r2SCAN+U gives alpha-Co2P2O7 (at 300 K) a phonon thermal conductivity of 3.5 W/m-K, a lattice thermal conductivity κ_pure of isotopically pure material of 3.5 W/m-K, a lattice contribution to the thermal conductivity with 100 nm grains of 2.7 W/m-K, a thermal diffusivity due to phonons of 1.4 mm²/s, a CV of 2.47 MJ/(m³ K) and a heat-capacity-weighted relative anharmonic linewidth (% of phonon frequency) of 2.2.
r2SCAN+U gives LiMnF4·H2O in Pnma a K0 of 49 GPa.